DFT results

revPBE run on rhombohedral ScInN2 (R-3m) finished: volume of the conventional unit cell (hexagonal axes) = 150.7 Å³, number of formula units Z = 3
DFT (PBEsol) run on trigonal Ga2Al4PAs5 (P3m1) finished: cell volume = 269.1 Å³, number of formula units Z = 1
HSE06 hybrid DFT run on cubic PtAg3 (Pm-3m) finished: unit cell volume (Z = 1) = 67.41 Å³
r2SCAN meta-GGA run on tetragonal Ca4BiSe2Cl (I4/mmm) finished: volume of the unit cell (Z = 2) = 451.3 Å³
DFT (PBE) run on monoclinic Si8GeC5Sn2 (Cm) finished: unit cell volume = 501.2 Å³, number of formula units Z = 2
DFT (PBEsol) run on rhombohedral LiBiO3 (R-3c) finished: unit cell volume (hexagonal axes) = 359.8 Å³, number of atoms in the cell = 30
r2SCAN meta-GGA run on hexagonal CoBeB (P-62m) finished: cell volume V (9 atoms) = 67.50 Å³, volume per atom = 7.500 Å³
r2SCAN meta-GGA run on cubic MgCr4Se8 (F-43m) finished: unit cell volume (Z = 4) = 1145 Å³
r2SCAN+rVV10 run on tetragonal Ag3As2 (P4/mmm) finished: cell volume V (5 atoms) = 91.40 Å³, volume per atom = 18.28 Å³
PET-OMat-S (machine-learned potential) run on hexagonal Ti2MoAlC2 (P63mc) finished: volume of the unit cell (12 atoms) = 149.8 Å³, volume per atom = 12.49 Å³
r2SCAN meta-GGA run on trigonal CaPd5C3 (P-3) finished: volume of the unit cell (Z = 8) = 1016 Å³, volume per atom = 14.11 Å³
r2SCAN+D3(BJ) run on NbSn2S6 (C2/m) finished: unit-cell volume = 399.3 Å³, number of atoms in the cell = 18, volume per atom = 22.18 Å³
r2SCAN+rVV10 run on cubic VO(OH) (P213) finished: conventional cell volume = 123.2 Å³, number of formula units Z = 4
r2SCAN meta-GGA run on orthorhombic Mn2NiAs (Cmcm) finished: unit cell volume (16 atoms) = 230.2 Å³
HSE06 hybrid DFT run on TaNbPt14 (P-1) finished: cell volume = 245.1 Å³, number of atoms in the cell = 16
r2SCAN+rVV10 run on tetragonal Rb2MgGeTe4 (I-42m) finished: cell volume V = 553.9 Å³, number of formula units Z = 2
PET-OMAD-S (machine-learned potential) run on monoclinic AgCuAl3 (Cm) finished: unit cell volume (10 atoms) = 150.2 Å³
DFT (PBEsol) run on orthorhombic Cs2Pb2I4ClBr (Amm2) finished: unit cell volume = 863.8 Å³, number of atoms in the cell = 20
r2SCAN+D3(BJ) run on Pd3InCu2 (P-3m1) finished: volume of the unit cell (6 atoms) = 88.48 Å³
r2SCAN+U run on NiSn(BO3)2 (R-3) finished: unit cell volume (hexagonal axes) = 284.1 Å³, number of formula units Z = 3
DFT-LDA run on monoclinic Ba3SrMg2As4 (Cm) finished: unit cell volume = 600.6 Å³, number of formula units Z = 2
DFT (PBEsol) run on HgZnSeTe (Pmm2) finished: volume of the conventional unit cell = 113.1 Å³, number of formula units Z = 1
DFT (PBEsol) run on InCoGaF6 (C2) finished: volume of the unit cell = 283.7 Å³, number of atoms in the cell = 18, volume per atom = 15.76 Å³
r2SCAN meta-GGA run on rhombohedral Pd4GaAl3 (R3) finished: unit cell volume (hexagonal axes) = 347.0 Å³, number of formula units Z = 3
r2SCAN+D4 run on rhombohedral ScAlCO (R-3m) finished: conventional cell volume (hexagonal axes, 24 atoms) = 276.2 Å³
r2SCAN+SOC run on hexagonal Mg3RuGa3Ge2 (P-62m) finished: volume of the unit cell (Z = 1) = 154.8 Å³
r2SCAN meta-GGA run on tetragonal MnPt5Ga4 (P4/mmm) finished: conventional cell volume (Z = 1) = 148.9 Å³
DFT (PBE) run on orthorhombic Zr3Ta3Pb4 (Amm2) finished: unit cell volume (20 atoms) = 448.0 Å³, volume per atom = 22.40 Å³
r2SCAN meta-GGA run on monoclinic K2In2S3Te (C2) finished: cell volume V = 511.3 Å³, number of atoms in the cell = 16
MS-PBEl run on L12 TiNi3 finished: unit cell volume = 45.61 Å³, number of atoms in the cell = 4
SevenNet-0 (machine-learned potential) run on rhombohedral ordered Mg0.5Zn0.5O (R-3m) finished: unit-cell volume (hexagonal axes) = 119.1 Å³, number of atoms in the cell = 12
r2SCAN meta-GGA run on Ruddlesden–Popper LiLaTiO4 finished: unit cell volume (Z = 2) = 171.7 Å³